{"compound": "Pt2Co", "space_group": "Cmcm", "method": "r2SCAN + SOC", "spin-only magnetisation [T]": 0.80}
{"compound": "Li2CdSiTe4", "space_group": "C2/m", "system": "(100) surface", "method": "r2SCAN+rVV10", "remark": "perhaps lowered by a distortion", "γ_surf [J/m2]": 0.2}
{"compound": "MgB2C2", "space_group": "Cmce", "system": "(112) surface, ending in half a plane of B4C2 over C", "method": "r2SCAN meta-GGA", "vacuum work function [eV]": 4.5}
{"compound": "CeBa2SbO6", "space_group": "C2/m", "method": "r2SCAN+U", "Ba-projected mean phonon frequency [cm^-1]": 91, "Ce-projected mean phonon frequency [cm^-1]": 155, "Sb-projected mean phonon frequency [cm^-1]": 244, "O-projected mean phonon frequency [cm^-1]": 366}
{"compound": "LTON", "space_group": "I2_12_12_1", "method": "r2SCAN meta-GGA", "EFG tensor eigenvalue V_zz for La [×10²¹ V/m²]": -7.86, "η_Q(La)": 0.95, "unsigned quadrupole coupling constant (QCC) of La [MHz]": 39.2, "position of the highest-frequency peak in the lanthanum NQR spectrum [MHz]": 7.58, "EFG tensor eigenvalue V_zz for Ti [×10²¹ V/m²]": 2.32, "η_Q(Ti)": 0.80}
{"compound": "Mg8CuIn2", "space_group": "Immm", "method": "r2SCAN meta-GGA", "volume [A^3/atom]": 21}
{"compound": "TiZnInGa", "space_group": "Pmmm", "method": "r2SCAN meta-GGA", "average interband contribution to Im(ε) in the 800–2500 nm range": 15}
{"compound": "HfTaMo", "space_group": "Imma", "method": "r2SCAN meta-GGA", "shear modulus of elasticity [GPa]": 63.8, "tensile modulus [GPa]": 172, "Poisson coefficient": 0.35, "theoretical density [g/cc]": 13.4, "bulk modulus (K) [GPa]": 185, "universal anisotropy factor A_U": 0.11}